DFT results

* c-In2O3, W-C pair (W_In–C_O): r2SCAN meta-GGA (remark: a level of C_O–W_In may be missing) lowest energy found relative to the nearest-neighbour configuration for defects 3.83 Å apart in charge state +1 1.27 eV, lowest energy found relative to the nearest-neighbour configuration for defects 4.03 Å apart in charge state +1 1.67 eV, lowest energy found relative to the nearest-neighbour configuration for defects 4.28 Å apart in charge state +1 1.78 eV, lowest energy found relative to the nearest-neighbour configuration for defects 4.3 Å apart in charge state +1 1.97 eV, lowest energy found relative to the nearest-neighbour configuration for defects 4.31 Å apart in charge state +1 1.40 eV, lowest energy found relative to the nearest-neighbour configuration for defects 4.34 Å apart in charge state +1 1.40 eV
* monoclinic ZrO2 (space group P21/c), Ca on Zr's site next to Ca on Zr's site: r2SCAN meta-GGA lowest energy found relative to the nearest-neighbour configuration for defects 4.56 Å apart in charge state -4 -0.19 eV
* InGaZnO4 (space group P2/m), Al on Ga's site next to Zn on Ga's site, an ordered alloy: r2SCAN meta-GGA lowest energy found relative to the nearest-neighbour configuration for defects 4.51 Å apart in charge state -1 0.01 eV, lowest energy found relative to the nearest-neighbour configuration for defects 4.61 Å apart in charge state -1 0.02 eV